Calculated properties

According to DFT (r2SCAN), the Ru-Pd-Al compound RuPd2Al3 (space group P4/mmm, tetragonal) has an imaginary part of the dielectric constant due to interband transitions at 3 eV of 6.4 and an imaginary part of the dielectric constant due to interband transitions at 5 eV of 6.4.
At the DFT (r2SCAN) level, C(O)-C(O) in quartz (SiO2) (space group P3221, trigonal) (remark: the host may rearrange around C_O–C_O(+2)) shows a (+2/0) thermodynamic transition level above the valence band edge of 1.27 eV.